Crystal & Space group & Theory & Remark & Result \\
\hline
Ni5O8 & C2/m, #12 & PBEsol & not the ground state & magnetic moment 2.68 μB/formula unit \\
BaCuTe2 & P4/nmm, #129 & LDA & - & magnetic moment 0.00 μB per formula unit \\
Fe5Ge3 & I4/mcm, #140 & r2SCAN & another spin order may be lower & magnetic moment per formula unit 12.17 μB \\
Al4Fe3Mn & P4/mmm, #123 & r2SCAN & - & magnetic moment per formula unit 0.59 μB \\
FeNiO3 & R-3, #148 & LDA & - & total spin moment per formula unit 0.46 μB \\
CrI4Mn & P-1, #2 & r2SCAN+U & - & magnetic moment 0.00 μB/formula unit \\
Al2CuO4 & Fd-3m, #227 & PBEsol & not the ground state & total spin moment 0.00 μB per formula unit \\
N3NaSi2 & Cmc21, #36 & r2SCAN & - & magnetic moment per formula unit 0.00 μB \\
La4O2N2Se & R3m & r2SCAN & - & total magnetic moment per formula unit 0.00 μB \\
CaGeO5Ti & P21/c, #14 & r2SCAN & - & magnetic moment 0.00 μB per formula unit \\
AgO4S & Ibam, #72 & HSE06 & - & total spin moment 0.00 μB/formula unit \\
C4CrSiTi2 & P3m1, #156 & PBEsol+SOC & another spin order may be lower & magnetic moment 1.98 μB per formula unit \\
Ca2MgO6Tc & P21/c, #14 & r2SCAN & - & total magnetic moment 1.0 μB/formula unit \\
FeMoO6Pb2 & I4/m, #87 & HSE06 & doubtful; another spin order may be lower & total magnetization 4.0 μB per formula unit \\
Ag2AsO6V & P-1, #2 & PBE+U & - & magnetic moment 0.00 μB/formula unit \\
tetragonal BMn2 & - & r2SCAN & - & net magnetic moment 0.07 μB/formula unit \\